First-principles data

* Al6NiSi2 (space group P-62m, No. 189): r2SCAN mean Bader basin volume (Ni) 28.8 Å³, mean Bader basin volume (Al) 8.6 Å³, mean Bader basin volume (Si) 28.2 Å³
* Ba2MgB6O12 (space group R-3), (0001) surface, ending in Ba over B3O6: r2SCAN surface energy 0.56 J/m2
* MoCuO4 (110) surface (space group Cmcm, No. 63), 14.4 Å film: HISS largest spin moment on one atom 0.957 μB
* chalcopyrite CuBSe2: r²SCAN with HSE06 band edges p type limit above valence band -1.05 eV, n type limit below conduction band 1.87 eV